* HoFe5P3 in Pnma: r2SCAN meta-GGA energy above hull 11 meV/atom, states at Fermi level 0.46 per eV per atom, unenhanced Sommerfeld coefficient 9.72 mJ/(mol K²), density 7.51 g/cm³, net moment without 4f moments 0.00 μB per formula unit
* Y2PdAg in Fm-3m: PBEsol+DMFT electronic heat capacity coefficient γ 7.680 mJ/(mol K²)